| crystal | space group | system | functional | result | experimental value |
|---|---|---|---|---|---|
| Ce3Pd20Ge6 | Fm-3m | - | DFT (r2SCAN) | E_hull 0.0 meV/atom; cohesion energy 4.70 eV/atom; N(EF) 0.49 per eV per atom; unrenormalized Sommerfeld coefficient γ0 33.9 mJ/(mol K²); ρ_calc 10.17 g cm⁻³ | - |
| TaB | Cmcm | - | DFT (r2SCAN) | E_hull 0.0 meV/atom; cohesion energy 7.96 eV/atom; N(EF) 0.20 per eV per atom; unrenormalized Sommerfeld coefficient γ0 0.96 mJ/(mol K²); ρ_calc 14.18 g cm⁻³; spin-orbit-corrected formation energy per atom -0.892 eV/atom | density 14190 kg/m³ (CrB type) |
| O12 V5 | C2, #5 | - | r2SCAN+U | isochoric molar heat capacity at 50 K 56 J/(mol K); isochoric molar heat capacity at 100 K 134 J/(mol K); isochoric molar heat capacity at 200 K 243 J/(mol K); isochoric molar heat capacity at 298 K 304 J/(mol K); isochoric molar heat capacity at 600 K 381 J/(mol K); isochoric molar heat capacity at 1000 K 406 J/(mol K) | - |
| CuAu-ordered CuAlS2 | - | - | PET-OMAD-S (machine-learned potential) | lowest optical-branch frequency at the BZ center (negative for an imaginary mode) 98.47 cm^-1; mean coefficient of linear thermal expansion at T = 300 K 5.761 ppm/K; mean Gruneisen parameter ⟨γ⟩ (300 K) 0.763; Cp (300 K) 87.20 J/(mol K); 298.15 K entropy 108.20 J/(mol K) | - |
| Al1 Mn1 | P4/mmm, #123 | under an applied pressure of 15 GPa | PBEsol+DMFT | coefficient of the T-linear term in the electronic heat capacity 32.18 mJ/(mol K²) | - |
| Ag1 In1 Pt2 | P4/mmm, #123 | - | DFT (r2SCAN) | E_hull 22 meV/atom; cohesion energy 4.52 eV/atom; N(EF) 0.25 per eV per atom; unrenormalized Sommerfeld coefficient γ0 2.36 mJ/(mol K²); ρ_calc 15.26 g cm⁻³; spin-orbit-corrected formation energy per atom -0.333 eV/atom | - |
| Ba4 Pt1 | Pm-3m, #221 | - | DFT (r2SCAN) | E_hull 44 meV/atom; cohesion energy 3.18 eV/atom; N(EF) 0.85 per eV per atom; unrenormalized Sommerfeld coefficient γ0 10.00 mJ/(mol K²); ρ_calc 4.77 g cm⁻³; spin-orbit-corrected formation energy per atom -0.390 eV/atom | - |
| Zr5Ir2Bi2 | Cmce | - | DFT (r2SCAN) | E_hull 0.0 meV/atom; cohesion energy 5.95 eV/atom; N(EF) 0.78 per eV per atom; unrenormalized Sommerfeld coefficient γ0 16.56 mJ/(mol K²); ρ_calc 10.08 g cm⁻³; spin-orbit-corrected formation energy per atom -0.694 eV/atom | - |
| Mg1 Mn1 Pd2 | P4/mmm, #123 | - | DFT (r2SCAN) | E_hull 21 meV/atom; cohesion energy 3.90 eV/atom; N(EF) 0.16 per eV per atom; unrenormalized Sommerfeld coefficient γ0 1.52 mJ/(mol K²); ρ_calc 7.94 g cm⁻³ | - |
| Al4 Cr1 Mo1 Ru6 | Amm2, #38 | - | PBEsol+DMFT | coefficient of the T-linear term in the electronic heat capacity 52.82 mJ/(mol K²) | - |
| HfNiGe | P4/nmm | - | PBEsol+DMFT | coefficient of the T-linear term in the electronic heat capacity 4.062 mJ/(mol K²) | - |
| Cd1 Zr2 | I4/mmm, #139 | - | DFT (r2SCAN) | E_hull 0.0 meV/atom; cohesion energy 4.28 eV/atom; N(EF) 0.87 per eV per atom; unrenormalized Sommerfeld coefficient γ0 6.15 mJ/(mol K²); ρ_calc 7.34 g cm⁻³ | - |